Computed values

| Compound | Symmetry | Functional | Result |
|---|---|---|---|
| La2Pd2In | Cmmm, No. 65 | r2SCAN meta-GGA | main component V_zz of the EFG tensor at La -1.10 ×10²¹ V/m²; (V_xx − V_yy)/V_zz at the La site 0.41; La quadrupolar coupling magnitude 5.47 MHz; highest NQR transition frequency for La 1.15 MHz; main component V_zz of the EFG tensor at Pd -15.6 ×10²¹ V/m²; (V_xx − V_yy)/V_zz at the Pd site 0.93 |
| Ti2NbTe | P4/mmm, No. 123 | r2SCAN meta-GGA | main component V_zz of the EFG tensor at Ti -4.37 ×10²¹ V/m²; (V_xx − V_yy)/V_zz at the Ti site 0.00; Ti quadrupolar coupling magnitude 26.1 MHz; highest NQR transition frequency for Ti 5.59 MHz; main component V_zz of the EFG tensor at Nb 15.6 ×10²¹ V/m²; (V_xx − V_yy)/V_zz at the Nb site 0.00 |
| NiAlSi | Pnma, No. 62 | r2SCAN meta-GGA | main component V_zz of the EFG tensor at Ni -0.71 ×10²¹ V/m²; (V_xx − V_yy)/V_zz at the Ni site 0.96; Ni quadrupolar coupling magnitude 2.77 MHz; highest NQR transition frequency for Ni 1.58 MHz; main component V_zz of the EFG tensor at Al -0.51 ×10²¹ V/m²; (V_xx − V_yy)/V_zz at the Al site 0.95 |
| MgAgZn2 | P4mm, No. 99 | r2SCAN meta-GGA | main component V_zz of the EFG tensor at Mg 0.00 ×10²¹ V/m²; main component V_zz of the EFG tensor at Ag -0.10 ×10²¹ V/m² |
| Ti6GeN | R-3m, No. 166 | r2SCAN meta-GGA | main component V_zz of the EFG tensor at Ti -4.50 ×10²¹ V/m²; (V_xx − V_yy)/V_zz at the Ti site 0.75; Ti quadrupolar coupling magnitude 26.9 MHz; highest NQR transition frequency for Ti 5.42 MHz; main component V_zz of the EFG tensor at Ge 6.52 ×10²¹ V/m²; (V_xx − V_yy)/V_zz at the Ge site 0.00 |
| Li2LaAlO4 | I-42m | r2SCAN meta-GGA | main component V_zz of the EFG tensor at Li 0.33 ×10²¹ V/m²; (V_xx − V_yy)/V_zz at the Li site 0.00; Li quadrupolar coupling magnitude 0.320 MHz; highest NQR transition frequency for Li 0.160 MHz; main component V_zz of the EFG tensor at La 1.33 ×10²¹ V/m²; (V_xx − V_yy)/V_zz at the La site 0.00 |
| CuHgSeCl | Pbam, No. 55 | r2SCAN meta-GGA | main component V_zz of the EFG tensor at Cu 9.75 ×10²¹ V/m²; (V_xx − V_yy)/V_zz at the Cu site 0.24; Cu quadrupolar coupling magnitude 51.9 MHz; highest NQR transition frequency for Cu 26.2 MHz; main component V_zz of the EFG tensor at Se -20.7 ×10²¹ V/m²; (V_xx − V_yy)/V_zz at the Se site 0.14 |
| Fe2CrO5 | Cmcm, No. 63 | r²SCAN+U | main component V_zz of the EFG tensor at Fe -5.54 ×10²¹ V/m²; (V_xx − V_yy)/V_zz at the Fe site 0.66; main component V_zz of the EFG tensor at Cr -9.73 ×10²¹ V/m²; (V_xx − V_yy)/V_zz at the Cr site 0.75; Cr quadrupolar coupling magnitude 35.3 MHz; highest NQR transition frequency for Cr 19.2 MHz |
| VOTe | Pmmn, No. 59 | r²SCAN+rVV10 | main component V_zz of the EFG tensor at V 1.53 ×10²¹ V/m²; (V_xx − V_yy)/V_zz at the V site 0.97; V quadrupolar coupling magnitude 1.92 MHz; highest NQR transition frequency for V 0.370 MHz; main component V_zz of the EFG tensor at O 1.13 ×10²¹ V/m²; (V_xx − V_yy)/V_zz at the O site 0.22 |
| Ta4CoP | P4/mcc | r2SCAN meta-GGA | main component V_zz of the EFG tensor at Ta 13.9 ×10²¹ V/m²; (V_xx − V_yy)/V_zz at the Ta site 0.62; Ta quadrupolar coupling magnitude 1068 MHz; highest NQR transition frequency for Ta 220 MHz; main component V_zz of the EFG tensor at Co 2.32 ×10²¹ V/m²; (V_xx − V_yy)/V_zz at the Co site 0.00 |
| Ca2Pd3PtGe4 | P-4m2 | r2SCAN meta-GGA | main component V_zz of the EFG tensor at Ca 0.59 ×10²¹ V/m²; (V_xx − V_yy)/V_zz at the Ca site 0.40; Ca quadrupolar coupling magnitude 0.582 MHz; highest NQR transition frequency for Ca 0.123 MHz |
| Sc2FeNiC | P4/mmm, No. 123 | r2SCAN meta-GGA | main component V_zz of the EFG tensor at Ni 2.22 ×10²¹ V/m²; (V_xx − V_yy)/V_zz at the Ni site 0.00; Ni quadrupolar coupling magnitude 8.70 MHz; highest NQR transition frequency for Ni 4.35 MHz; main component V_zz of the EFG tensor at C -2.12 ×10²¹ V/m²; (V_xx − V_yy)/V_zz at the C site 0.00 |
| Rb2Au2NpTe4 | C2/m, No. 12 | r²SCAN+rVV10 | main component V_zz of the EFG tensor at Rb 1.28 ×10²¹ V/m²; (V_xx − V_yy)/V_zz at the Rb site 0.88; Rb quadrupolar coupling magnitude 4.12 MHz; highest NQR transition frequency for Rb 2.31 MHz |
| ReSe2Cl12 | Fdd2, No. 43 | r²SCAN+rVV10 | main component V_zz of the EFG tensor at Re 1.93 ×10²¹ V/m²; (V_xx − V_yy)/V_zz at the Re site 0.44; Re quadrupolar coupling magnitude 90.4 MHz; highest NQR transition frequency for Re 26.2 MHz; main component V_zz of the EFG tensor at Se -15.5 ×10²¹ V/m²; (V_xx − V_yy)/V_zz at the Se site 0.05 |
| YMg8Cu4 | I4/mmm, No. 139 | r2SCAN meta-GGA | main component V_zz of the EFG tensor at Y -0.34 ×10²¹ V/m²; (V_xx − V_yy)/V_zz at the Y site 0.00; main component V_zz of the EFG tensor at Cu 2.07 ×10²¹ V/m²; (V_xx − V_yy)/V_zz at the Cu site 0.99; Cu quadrupolar coupling magnitude 11.0 MHz; highest NQR transition frequency for Cu 6.34 MHz |
| IrPtAl2 | P4/mmm, No. 123 | r2SCAN meta-GGA | main component V_zz of the EFG tensor at Al 0.20 ×10²¹ V/m²; (V_xx − V_yy)/V_zz at the Al site 0.00; Al quadrupolar coupling magnitude 0.719 MHz; highest NQR transition frequency for Al 0.216 MHz |
| Sr3Zn2Si2 | C2/m, No. 12 | r2SCAN meta-GGA | main component V_zz of the EFG tensor at Zn 10.3 ×10²¹ V/m²; (V_xx − V_yy)/V_zz at the Zn site 0.39; Zn quadrupolar coupling magnitude 30.3 MHz; highest NQR transition frequency for Zn 8.85 MHz; main component V_zz of the EFG tensor at Si 3.42 ×10²¹ V/m²; (V_xx − V_yy)/V_zz at the Si site 0.33 |
| Fe2Ni2Cu | C2/m, No. 12 | r2SCAN meta-GGA | main component V_zz of the EFG tensor at Fe -1.40 ×10²¹ V/m²; (V_xx − V_yy)/V_zz at the Fe site 0.47; main component V_zz of the EFG tensor at Ni -1.92 ×10²¹ V/m²; (V_xx − V_yy)/V_zz at the Ni site 0.07; Ni quadrupolar coupling magnitude 7.54 MHz; highest NQR transition frequency for Ni 3.77 MHz |
| Cs4Fe2O5 | C2/c, No. 15 | r²SCAN+U | main component V_zz of the EFG tensor at Fe 6.83 ×10²¹ V/m²; (V_xx − V_yy)/V_zz at the Fe site 0.96 |
| TiNbIn2 | P4/mmm, No. 123 | r2SCAN meta-GGA | main component V_zz of the EFG tensor at Ti 3.85 ×10²¹ V/m²; (V_xx − V_yy)/V_zz at the Ti site 0.00; Ti quadrupolar coupling magnitude 23.0 MHz; highest NQR transition frequency for Ti 4.93 MHz; main component V_zz of the EFG tensor at Nb 5.13 ×10²¹ V/m²; (V_xx − V_yy)/V_zz at the Nb site 0.00 |
| CaNiRh2Ga4 | R-3m | r2SCAN meta-GGA | main component V_zz of the EFG tensor at Ca 0.35 ×10²¹ V/m²; (V_xx − V_yy)/V_zz at the Ca site 0.00; Ca quadrupolar coupling magnitude 0.348 MHz; highest NQR transition frequency for Ca 0.075 MHz; main component V_zz of the EFG tensor at Ni 0.63 ×10²¹ V/m²; (V_xx − V_yy)/V_zz at the Ni site 0.00 |
| Sr2RuZnN | P4/mmm, No. 123 | r2SCAN meta-GGA | main component V_zz of the EFG tensor at Sr -10.3 ×10²¹ V/m²; (V_xx − V_yy)/V_zz at the Sr site 0.36; Sr quadrupolar coupling magnitude 75.9 MHz; highest NQR transition frequency for Sr 12.5 MHz; main component V_zz of the EFG tensor at Ru -19.9 ×10²¹ V/m²; (V_xx − V_yy)/V_zz at the Ru site 0.00 |
| BaFeF6 | R-3m | r²SCAN+U | main component V_zz of the EFG tensor at F 13.9 ×10²¹ V/m²; (V_xx − V_yy)/V_zz at the F site 0.24 |
| SrIr3Si2 | P6/mmm, No. 191 | r2SCAN meta-GGA | main component V_zz of the EFG tensor at Sr 5.17 ×10²¹ V/m²; (V_xx − V_yy)/V_zz at the Sr site 0.00; Sr quadrupolar coupling magnitude 38.1 MHz; highest NQR transition frequency for Sr 6.35 MHz; main component V_zz of the EFG tensor at Si -2.72 ×10²¹ V/m²; (V_xx − V_yy)/V_zz at the Si site 0.00 |
| Ca2Mg2NiAs3 | P63/mmc | r2SCAN meta-GGA | main component V_zz of the EFG tensor at Ca -0.57 ×10²¹ V/m²; (V_xx − V_yy)/V_zz at the Ca site 0.00; Ca quadrupolar coupling magnitude 0.566 MHz; highest NQR transition frequency for Ca 0.121 MHz; main component V_zz of the EFG tensor at Mg 0.57 ×10²¹ V/m²; (V_xx − V_yy)/V_zz at the Mg site 0.00 |
| CrAuAl2 | P4/mmm, No. 123 | r2SCAN meta-GGA | main component V_zz of the EFG tensor at Cr -0.71 ×10²¹ V/m²; (V_xx − V_yy)/V_zz at the Cr site 0.70; Cr quadrupolar coupling magnitude 2.58 MHz; highest NQR transition frequency for Cr 1.39 MHz; main component V_zz of the EFG tensor at Al 1.48 ×10²¹ V/m²; (V_xx − V_yy)/V_zz at the Al site 0.22 |
| Nb2Ni3Cu | P63/mmc, No. 194 | r2SCAN meta-GGA | main component V_zz of the EFG tensor at Nb -0.58 ×10²¹ V/m²; (V_xx − V_yy)/V_zz at the Nb site 0.00; Nb quadrupolar coupling magnitude 4.48 MHz; highest NQR transition frequency for Nb 0.746 MHz; main component V_zz of the EFG tensor at Ni 0.91 ×10²¹ V/m²; (V_xx − V_yy)/V_zz at the Ni site 0.27 |
| C16H11BrO2 | P-1, No. 2 | r²SCAN+rVV10 | main component V_zz of the EFG tensor at Br 72.4 ×10²¹ V/m²; (V_xx − V_yy)/V_zz at the Br site 0.11; Br quadrupolar coupling magnitude 541 MHz; highest NQR transition frequency for Br 271 MHz |
| Be2SeS | I-42d, No. 122 | r2SCAN meta-GGA | main component V_zz of the EFG tensor at S 0.58 ×10²¹ V/m²; (V_xx − V_yy)/V_zz at the S site 0.00; S quadrupolar coupling magnitude 0.971 MHz; highest NQR transition frequency for S 0.486 MHz |
| Pd7Pt2Bi2 | Imm2 | r2SCAN meta-GGA | main component V_zz of the EFG tensor at Bi -12.0 ×10²¹ V/m²; (V_xx − V_yy)/V_zz at the Bi site 0.49; Bi quadrupolar coupling magnitude 122 MHz; highest NQR transition frequency for Bi 19.9 MHz |
| Ca4LaPd2 | P21/m, No. 11 | r2SCAN meta-GGA | main component V_zz of the EFG tensor at La -4.24 ×10²¹ V/m²; (V_xx − V_yy)/V_zz at the La site 0.23; La quadrupolar coupling magnitude 21.1 MHz; highest NQR transition frequency for La 4.50 MHz |
| SrPd3Zn9 | C2/m, No. 12 | r2SCAN meta-GGA | main component V_zz of the EFG tensor at Sr 4.28 ×10²¹ V/m²; (V_xx − V_yy)/V_zz at the Sr site 0.52; Sr quadrupolar coupling magnitude 31.6 MHz; highest NQR transition frequency for Sr 5.15 MHz |